First-principles data

SevenNet-l3i5 (machine-learned potential) gives gamma-magnesium dihydride (Pbcn) a volume of the conventional unit cell (Z = 4) of 120.3 Å³.
rev-vdW-DF2 predicts that AuAgBr5 (C2/m) has a unit cell volume of 443.3 Å³ and a number of atoms in the cell of 14.